Computed values

Formula & Symmetry & Case & Functional & Result \\
\hline
monoclinic ScNi8P2 & C2/m & - & r²SCAN & shear modulus 75 GPa; Young's modulus (Y) 199 GPa \\
rhombohedral manganese phosphorus triselenide (10-11) & R-3 & P-terminated, with Se beneath, from the bulk band edges & HSE & CBM depth below vacuum 3.90 eV \\
cubic LiMgPtSn & F-43m & - & LDA & calculated band gap 0.00 eV \\
Ba6S5Cl & C2/m & - & r2SCAN+rVV10 & nearest-neighbour Ba–S distance 3.10 Å; nearest-neighbour Ba–Cl distance 3.26 Å \\
monoclinic Y4SiBiSe2 & P2/m & - & r2SCAN+rVV10 & hyperbolic window width 0.03 eV; interband ε2 averaged over 800–2500 nm 3.2 \\
rhombohedral Ca4NiO6 & R-3c & - & r2SCAN+U & highest LO frequency of the IR-active modes 617 cm⁻¹ \\
hexagonal manganese(II) bromide & P63mc & two-dimensional structure, 1 monolayer & EV93 & E_vac − E_VBM 5.71 eV \\
tetragonal Cs2TeI4Cl2 & I4/mmm & - & r2SCAN+rVV10 & iodine electric field gradient (Vzz) 58.3 ×10²¹ V/m²; iodine electric field gradient (EFG) asymmetry parameter 0.00; absolute value of the nuclear quadrupole coupling constant of iodine 971 MHz; highest I NQR frequency 291 MHz; chlorine electric field gradient (Vzz) 17.2 ×10²¹ V/m²; chlorine electric field gradient (EFG) asymmetry parameter 0.00 \\
monoclinic BaErFe4O7 & C2 & - & r2SCAN+U & volume 13.6 A^3/atom \\
Pb3SrO4 & Pm-3m & - & SevenNet-l3i5 (machine-learned potential) & volume 17.9 A^3/atom \\
monoclinic Bi2CoTiO6 & P21/c & - & r2SCAN+U & DOS effective mass md* of the conduction band 1.4 m0; effective DOS Nc (T = 300 K) 4.1e+19 per cm³; energy offset of the next same-spin conduction band 0.00 eV; hole effective mass 1.9 m0; density-of-states mass md* for holes 1.8 m0; VB effective density of states at room temperature 5.9e+19 per cm³ \\
triclinic Na4WO5 & P-1 & - & r²SCAN & F_vib(50 K) 61 meV/atom; F_vib(100 K) 59 meV/atom; F_vib(200 K) 49 meV/atom; F_vib(298 K) 32 meV/atom; F_vib(600 K) -59 meV/atom; F_vib(1000 K) -236 meV/atom \\
monoclinic Pb2CuPuO8 & C2/m & - & r2SCAN+U & lead electric field gradient (Vzz) -19.0 ×10²¹ V/m²; lead electric field gradient (EFG) asymmetry parameter 0.93; copper electric field gradient (Vzz) -11.6 ×10²¹ V/m²; copper electric field gradient (EFG) asymmetry parameter 0.33; absolute value of the nuclear quadrupole coupling constant of copper 62.0 MHz; highest Cu NQR frequency 31.6 MHz \\
monoclinic Sr2FeN2 & C2/m & - & r2SCAN and HSE06 & wavenumber of the most intense infrared band 545 cm⁻¹; integrated intensity of the strongest infrared absorption band 1377 km/mol; total IR intensity 3702 km/mol; highest LO frequency of the IR-active modes 674 cm⁻¹ \\
triclinic CaV4O4(PO4)4 & P-1 & - & r2SCAN+U shifted to the HSE06 gap & calculated onset energy in excess of the band gap Eg 0.15 eV; direct absorption onset at α = 10 μm⁻¹ 1.70 eV; ideal solar conversion efficiency of a 0.5 micron thick PV cell without phonon-assisted absorption 25.8 % \\
hexagonal BaScSi3 & P6/mmm & - & r2SCAN+rVV10 & magnetic moment per atom 0.00 Bohr magnetons per atom \\
trigonal Nb2MoSe2Te4 & P3m1 & - & r2SCAN+rVV10 & DOS within ~0.2 eV of EF 0.714 states/eV per atom \\
CuGa3P2Te2 & P-4m2 & - & r²SCAN & crystallographic density Dx 5.20 g/cm^3; formation energy with respect to competing phases 43 meV/atom; cohesive energy 3.36 eV per atom \\
cubic Co2Pt6B (331) & Fm-3m & - & r²SCAN & specific surface energy 1.82 J/m² \\
cubic SrLaMgZn & F-43m & - & r²SCAN & interband ε2 at 0.5 eV 52; interband ε2 at 0.75 eV 46; interband ε2 at 1 eV 26; interband ε2 at 1.25 eV 15; interband ε2 at 1.5 eV 21; interband ε2 at 2 eV 20 \\
TlCuCrCl6 & C2 & - & r2SCAN+U+rVV10 & effective mass of holes in a direction inclined at 12° to [10−1] 1.4 m0; mh* along b 2.3 m0; effective mass of holes in a direction inclined at 17° to [101] 8.2 m0 \\
HfMn6Si6 & P6/mmm & - & r²SCAN & shear modulus 133 GPa; Young's modulus (Y) 320 GPa; Poisson's ratio ν 0.20; crystallographic density Dx 6.71 g/cm^3; hydrostatic bulk modulus 177 GPa; universal anisotropy index A^U 0.12 \\
Zr3Ge3Ta2C2 & Fmmm & - & r2SCAN+SOC & enthalpy of formation 0.38 eV per atom \\
orthorhombic FeCo4Pt6Rh & Pmm2 & - & GGA-PBEsol & DOS within ~0.4 eV of EF 1.168 states/eV per atom; degree of spin polarisation around EF -40.21 %; highest spin moment of any atom 2.988 μB \\